Formula, Space group, Theory, Result
Rh5ZrSc4, No. 123, r²SCAN, plasma frequency 4.07 eV; rms Fermi velocity 4.45 ×10⁵ m/s; resistivity times mean free path 14.8 ×10⁻¹⁶ Ω m²; lowest plasma frequency 3.72 eV; highest plasma frequency 4.68 eV; resistivity times mean free path along best axis 12.8 ×10⁻¹⁶ Ω m²
AuNi3N, No. 221, r²SCAN, plasma frequency 4.23 eV; rms Fermi velocity 3.17 ×10⁵ m/s; resistivity times mean free path 9.39 ×10⁻¹⁶ Ω m²; spin polarisation of current 10 %
SnAg2Sc3, No. 65, r²SCAN, plasma frequency 3.91 eV; rms Fermi velocity 3.90 ×10⁵ m/s; resistivity times mean free path 13.3 ×10⁻¹⁶ Ω m²; lowest plasma frequency 3.82 eV; highest plasma frequency 4.01 eV; resistivity times mean free path along best axis 12.8 ×10⁻¹⁶ Ω m²
VIrGa, P-62m, r²SCAN, plasma frequency 1.84 eV; rms Fermi velocity 2.47 ×10⁵ m/s; resistivity times mean free path 42.3 ×10⁻¹⁶ Ω m²; lowest plasma frequency 1.48 eV; highest plasma frequency 1.99 eV; resistivity times mean free path along best axis 39.4 ×10⁻¹⁶ Ω m²
RuCoTaSc, No. 99, r²SCAN, plasma frequency 3.69 eV; rms Fermi velocity 4.01 ×10⁵ m/s; resistivity times mean free path 15.8 ×10⁻¹⁶ Ω m²; lowest plasma frequency 3.48 eV; highest plasma frequency 3.79 eV; resistivity times mean free path along best axis 15.5 ×10⁻¹⁶ Ω m²
Zn3Pd4Si, No. 139, r²SCAN, plasma frequency 6.78 eV; rms Fermi velocity 8.08 ×10⁵ m/s; resistivity times mean free path 9.11 ×10⁻¹⁶ Ω m²; lowest plasma frequency 6.47 eV; highest plasma frequency 7.38 eV; resistivity times mean free path along best axis 9.05 ×10⁻¹⁶ Ω m²
SnIn3O6, No. 148, r²SCAN, plasma frequency 3.58 eV; rms Fermi velocity 8.89 ×10⁵ m/s; resistivity times mean free path 34.8 ×10⁻¹⁶ Ω m²; lowest plasma frequency 3.51 eV; highest plasma frequency 3.62 eV; resistivity times mean free path along best axis 34.2 ×10⁻¹⁶ Ω m²
AuCu6Pd5, No. 71, r²SCAN, plasma frequency 5.83 eV; rms Fermi velocity 8.86 ×10⁵ m/s; resistivity times mean free path 13.0 ×10⁻¹⁶ Ω m²; lowest plasma frequency 5.74 eV; highest plasma frequency 5.89 eV; resistivity times mean free path along best axis 12.7 ×10⁻¹⁶ Ω m²